At the PET-OMAD-S (machine-learned potential) level, orthorhombic ZnSb (space group Pbca) shows a cell volume V (16 atoms) of 379.6 Å³ and a volume per atom of 23.72 Å³. At the r²SCAN+rVV10 level, rhombohedral Nb₅Al₂C₃ (niobium aluminum carbide) (space group R3̄m) shows a cell volume V (hexagonal axes) of 414.3 Å³ and a number of atoms in the cell of 30. At the r²SCAN+rVV10 level, Na2CeYSe4 (space group P2/m) shows a cell volume V of 210.3 Å³ and a number of formula units Z of 1. At the PET-OMat-S (machine-learned potential) level, Li4BN2Cl (space group P4/mmm) shows a cell volume V of 136.8 Å³ and a number of formula units Z of 1. At the DFT-PBEsol level, SrPbO3 (space group Pm-3m) shows a cell volume V of 75.28 Å³ and a number of formula units Z of 1. According to r²SCAN+rVV10, tetragonal Ba₇AgBi₂O₂ (barium silver bismuth oxide) (space group I4/mmm) has a cell volume V of 834.2 Å³ and a number of atoms in the cell of 24. At the SevenNet-l3i5 (machine-learned potential) level, orthorhombic ordered In₀.₅Ga₀.₅Se₀.₂₅Te₀.₇₅ (space group Fmm2) shows a cell volume V (32 atoms) of 981.2 Å³. According to r²SCAN+rVV10, rhombohedral Pr₄EuN₅ (praseodymium europium nitride) (space group R3̄m) has a cell volume V (hexagonal axes) of 517.8 Å³ and a number of atoms in the cell of 30.